First-principles data

* K3ReO2(CN)4 (P-1), electrons: r2SCAN+SOC (remark: The electrons are so heavy that they may hop rather than move in bands, which the calculation assumes) S at carrier concentration 1e+18 cm⁻³ and T = 600 K -768 uV/K, S at carrier concentration 1e+19 cm⁻³ and T = 600 K -570 uV/K, S at carrier concentration 1e+20 cm⁻³ and T = 600 K -370 uV/K, S at carrier concentration 1e+21 cm⁻³ and T = 600 K -162 uV/K
* monoclinic YSr2SbO6 (P21/c), hole transport: r2SCAN+SOC (remark: The holes are so heavy that they may hop rather than move in bands, which the calculation assumes) S at carrier concentration 1e+18 cm⁻³ and T = 600 K 868 uV/K, S at carrier concentration 1e+19 cm⁻³ and T = 600 K 670 uV/K, S at carrier concentration 1e+20 cm⁻³ and T = 600 K 472 uV/K, S at carrier concentration 1e+21 cm⁻³ and T = 600 K 274 uV/K
* YPO4 (P21/c), holes: r2SCAN+SOC (remark: The holes are so heavy that they may hop rather than move in bands, which the calculation assumes) S at carrier concentration 1e+18 cm⁻³ and T = 600 K 789 uV/K, S at carrier concentration 1e+19 cm⁻³ and T = 600 K 590 uV/K, S at carrier concentration 1e+20 cm⁻³ and T = 600 K 392 uV/K, S at carrier concentration 1e+21 cm⁻³ and T = 600 K 194 uV/K
* SrSiTeO6 (P312), electrons: r2SCAN+SOC S at carrier concentration 1e+18 cm⁻³ and T = 600 K -514 uV/K, S at carrier concentration 1e+19 cm⁻³ and T = 600 K -318 uV/K, S at carrier concentration 1e+20 cm⁻³ and T = 600 K -141 uV/K, S at carrier concentration 1e+21 cm⁻³ and T = 600 K -40 uV/K